First-principles data

Within MACE-MPA-0 (machine-learned potential), Hf4CN2 (space group P1, #1) (ordering with P1 symmetry, 25% of pairs unlike) is found to have an energy relative to the ordered C2/m structure of -13.56 meV/atom.